Calculated properties

DFT (r2SCAN) predicts that Pt9InSn2 (space group P4/mmm) has an electronic density of states near the Fermi level (within about 0.4 eV) of 0.443 states/eV per atom. r2SCAN+U gives Na3Fe(CO3)(PO4) (space group P21/m) a Pugh's ductility index (B/G) of 3.80, a P-wave velocity V_P of 5.64 km s⁻¹, a sound velocity v_T (shear mode) of 2.49 km s⁻¹, a v_m of 2.81 km s⁻¹, a T_Debye of 369 K and a κ_min of 1.1 W/(m K). DFT (PBEsol) gives AlMn2Mo (space group Fm-3m, No. 225) a volume per atom of 12.3 Å³ per atom. DFT (r2SCAN) predicts that La2S5Ti (space group Pnma, No. 62) (T/K = 300) has a lattice thermal conductivity κ_L of an individual 100 nm crystallite along the a axis of 1.2 W/(m K), a lattice thermal conductivity κ_L of an individual 100 nm crystallite along the b axis of 2.2 W/(m K) and a single-grain lattice thermal conductivity κ_l (c axis, 100 nm grain) of 1.4 W/(m K). DFT (PBEsol) predicts that α-cesium lead chloride (-3% (001) biaxial strain) has a strain energy per atom of 15.84 meV/atom and a direction-averaged in-plane stress σ_ip (positive for tension) of -2.397 GPa. DFT (r2SCAN) predicts that AlNi5 (space group Cmmm, No. 65) has a spontaneous magnetization of 0.39 T and a spin polarization at the Fermi level of -45 %. r2SCAN+U predicts that FeSn(BO3)2 (space group P-1) has an elastic modulus c24 of 21.6 GPa, an elastic modulus c25 of -13.0 GPa, an elastic modulus c26 of 9.3 GPa, an elastic modulus c34 of -3.3 GPa, an elastic modulus c35 of -3.2 GPa and an elastic modulus c36 of 2.5 GPa. DFT (r2SCAN) predicts that IrPdY2 (space group P4/mmm, No. 123) has a plasma frequency ω_p of 5.34 eV, an rms Fermi velocity ⟨v_F²⟩^(1/2) of 7.32 ×10⁵ m/s, a resistivity–mean free path product (ρλ) of 13.1 ×10⁻¹⁶ Ω m², a lowest plasma frequency ω_p of 4.63 eV, a maximum plasma energy ħω_p of 5.66 eV and a best-axis ρλ of 11.8 ×10⁻¹⁶ Ω m².